BeZnSeTe in R3m
functional: r2SCAN
unit cell volume (hexagonal axes): 548.8 Å³
number of atoms in the cell: 24
volume per atom: 22.87 Å³

rhombohedral RuNiGe4 in No. 166
functional: PBE
unit cell volume (hexagonal axes, 18 atoms): 303.3 Å³
volume per atom: 16.85 Å³

orthorhombic MgSn2O3 in No. 36
functional: SevenNet-l3i5+D3(BJ) (machine-learned potential)
remark: doubtful: it relaxed to a cell whose proportions differ from the given one's by over 8%
unit cell volume: 379.6 Å³
number of formula units Z: 4

Zr5Sb4 in P63/mcm
functional: PBEsol
unit cell volume (Z = 2): 387.4 Å³

tetragonal GeTi2C2Sn in No. 119
functional: HISS
unit cell volume (12 atoms): 201.5 Å³

tetragonal LiNbO3 in No. 99
functional: r2SCAN+rVV10
unit cell volume (Z = 1): 63.86 Å³

tetragonal SnS in No. 131
functional: LDA
unit cell volume (4 atoms): 99.66 Å³
volume per atom: 24.92 Å³

MgSn3O4 in Pmm2
functional: r2SCAN+D3(BJ)
unit cell volume (Z = 1): 136.8 Å³

tetragonal InSn5GaBi in No. 123
functional: MACE-MPA-0 (machine-learned potential)
remark: doubtful: it relaxed to a cell whose proportions differ from the given one's by over 8%
unit cell volume (Z = 1): 217.0 Å³

tetragonal MnCu2Ga in No. 123
functional: MACE-MPA-0 (machine-learned potential)
remark: not the ground state
unit cell volume: 52.35 Å³
number of formula units Z: 1
volume per atom: 13.09 Å³

Ga3InN4 in C2/m
functional: PBE
unit cell volume: 174.8 Å³
number of formula units Z: 2

orthorhombic AlGaB4 in No. 70
functional: PBEsol
unit cell volume: 858.5 Å³
number of formula units Z: 16
volume per atom: 8.943 Å³